Within hybrid DFT (HSE06), NH4N5 (space group Pcca) is found to have a calculated least direct gap of 7.25 eV and a calculated band gap with spin-orbit coupling of 7.18 eV.
tetragonal CuNpPO (space group P4/nmm, tetragonal) (+0.8% uniaxial strain along [001]) was studied in DFT (PBEsol), where its magnetic moment equals 0.8 μB/atom.